crystal; space group; case; theory; Np Mössbauer isomer shift with respect to NpAl₂ [mm/s]
Ba₂AcNpO₆; No. 14; 237Np Mössbauer spectroscopy; r2SCAN; -38
Ba₃CeNp₂O₉; No. 164; 237Np Mössbauer spectroscopy; r2SCAN; -13
Rb₂Ca₂NpO₆; No. 12; 237Np Mössbauer spectroscopy; r2SCAN; -60
Cs₄PbNp₃O₁₂; No. 229; 237Np Mössbauer spectroscopy; r2SCAN; -55
FrNpSe₂; No. 194; 237Np Mössbauer spectroscopy; r2SCAN+rVV10; 24